At the DFT-PBEsol level, the (110) surface plane of HfPdZn<sub>2</sub> (space group F-43m) (4.4 Å thick) shows a density of states within about 0.2 eV of the Fermi energy of 0.690 states/eV per atom.